Simulation summary

According to r2SCAN+U, Mn4 Ni1 O8 [C2/m] has a ρλ product along the least favorable axis of 55.9 ×10⁻¹⁶ Ω m² and a degree of transport spin polarisation of 100 %. At the DFT (PBEsol) level, Ca4 Ga2 In2 N3 P1 [I4mm] (remark: doubtful) shows an average DOS within approximately ±0.4 eV of the Fermi level of 0.172 states/eV per atom. According to DFT (r2SCAN), Ba3 O9 Pt1 Ru1 Y1 [C2/m] has an elastic modulus c46 of 7.9 GPa. According to DFT (r2SCAN), LaPdCuAl5 [Imm2] has an orbital-resolved DOS at EF for La 5d (eV⁻¹ per La atom) of 0.57, an orbital-resolved DOS at EF for La 4f (eV⁻¹ per La atom) of 0.10, an orbital-resolved DOS at EF for Pd 4d (eV⁻¹ per Pd atom) of 0.12, an orbital-resolved DOS at EF for Cu 3d (eV⁻¹ per Cu atom) of 0.090 and an orbital-resolved DOS at EF for Al 3p (eV⁻¹ per Al atom) of 0.24. According to r2SCAN+U shifted to the HSE06 gap, Ca1 O4 V2 [P1] has a RI (long-wavelength limit) of 2.05, an optical permittivity ε_opt of 4.20, a refractive index n (λ = 589 nm) of 2.15, a birefringence Δn at long wavelengths of 0.050, a Δn at 589 nm of 0.074 and an absorption threshold for vertical transitions at α = 1 μm⁻¹ of 2.52 eV. According to DFT (r2SCAN), Au1 Ca2 Rh3 Sn4 [P-4m2] has an interband part of Im ε(ω) at a photon energy of 3 eV of 6.6 and an interband part of Im ε(ω) at a photon energy of 5 eV of 6.1. According to DFT (r2SCAN), Ca2 Cu1 Rh3 Sb4 [P-4m2] has an average volume per atom of 21.4 A^3/atom. According to DFT (r2SCAN), ScMnSi [P4/nmm] has a ρλ product along the least favorable axis of 31.6 ×10⁻¹⁶ Ω m². According to DFT (r2SCAN), Cu1 Si4 Zr4 [C2/m] has an elastic modulus c44 of 121 GPa, an elastic modulus c55 of 91.7 GPa, an elastic modulus c66 of 97.2 GPa, an elastic modulus c15 of -1.3 GPa, an elastic modulus c25 of -1.4 GPa and an elastic modulus c35 of 16.9 GPa. At the PET-MAD-S 1.6 (machine-learned potential) level, As2 In6 P3 Sb1 [P-4m2] shows a lowest optical phonon frequency at Γ (imaginary shown as negative) of 37.08 1/cm, a lattice thermal conductivity at room temperature, averaged over x, y and z of 16.41 W/m·K, an in-plane (⊥ c) lattice thermal conductivity at room temperature of 17.94 W/m·K, a lattice thermal conductivity in the c direction at room temperature of 13.35 W/m·K and an orientation-averaged phonon thermal conductivity at room temperature for isotopically pure material of 16.46 W/m·K. At the DFT (r2SCAN) level, N9 O1 Si5 Y3 [Pbcm] shows a mean longitudinal optical phonon energy of 69 meV. According to r2SCAN+rVV10 shifted to the HSE06 gap, Au1 Br1 I2 Rb1 [C2/m] has a calculated absorption onset energy minus bandgap of 0.06 eV, an absorption threshold for vertical transitions at α = 10 μm⁻¹ of 1.05 eV, an absorption coefficient at 589 nm from direct transitions of 32 per μm and an ideal solar conversion efficiency of a 0.5 micron thick PV cell without phonon-assisted absorption of 21.7 %. According to r2SCAN+rVV10 with HSE06 band edges, the Mn_Sn defect in S3 Sn2 Te1 [C2/m] (4i Wyckoff site with reduced coordinates (0.25, 0, 0.5)) has an unpaired-electron count n_unp at a net charge of +3 of 4 and an unpaired-electron count n_unp at a net charge of -1 of 2. At the DFT (r2SCAN) level, Mn3Co [Cmcm] shows a volumetric mass density of 7.21 g/cc, a signed distance to the hull of all other phases (positive above) of 64 meV/atom, a cohesive energy per atom of 3.71 eV atom⁻¹ and a DOS(EF) of 0.46 per eV per atom. According to r2SCAN+SOC, a (0 0 1)-oriented surface of C3 Nb2 Ti2 [C2/m] (5.3 Å thick film) (remark: doubtful: it includes the strain energy of another functional's geometry) has an E_surf of 2.58 J/m^2. According to r2SCAN+rVV10, As1 Mn1 Te4 [P2/m] has a total DOS at the Fermi energy calculated with SOC of 0.48 per eV per atom. At the r2SCAN+rVV10 level, Pd1 Se1 Te2 [P-1] shows a Se 4p orbital occupancy per atom of 4.2 and a centre of gravity of the occupied Se 4p states with respect to the Fermi energy of -3.24 eV. At the DFT (r2SCAN) level, Y2Ga9Sn [P4/mmm] shows an interband part of Im ε(ω) at a photon energy of 3 eV of 11 and an interband part of Im ε(ω) at a photon energy of 5 eV of 4.0. According to DFT (r2SCAN), Cu2 In1 Ir1 [P4/mmm] has an orbital-resolved DOS at EF for Cu 3d (eV⁻¹ per Cu atom) of 0.065, an orbital-resolved DOS at EF for Ir 5d (eV⁻¹ per Ir atom) of 0.48, an orbital-resolved DOS at EF for In 5s (eV⁻¹ per In atom) of 0.076 and an orbital-resolved DOS at EF for In 5p (eV⁻¹ per In atom) of 0.24. According to DFT (r2SCAN), Mo2 Nb1 V1 [Pmma] has an interband part of Im ε(ω) at a photon energy of 3 eV of 22 and an interband part of Im ε(ω) at a photon energy of 5 eV of 17. According to r2SCAN+rVV10, Br2 Cs2 I4 Te1 [I4/mmm] has a heat of formation of -1.05 eV atom⁻¹. According to DFT (r2SCAN), Ni3 Pt1 Si2 [P-6m2] (under 4.5 GPa pressure) has an average volume per atom of 11.7 A^3/atom. According to hybrid DFT (HSE06), a statistically disordered mixed crystal of Cu1.917Ag1.083AsS4 [Pmn21] has a calculated band gap bowing parameter of 0.54 eV. According to r2SCAN+U, ZnFeSi2O6 [C2/c] (at 300 K) has a median group speed of heat-carrying modes in the direction of poorest heat conduction of 2.5 km s⁻¹ and a τ_median of heat carriers along the axis of smallest κ of 11 ps.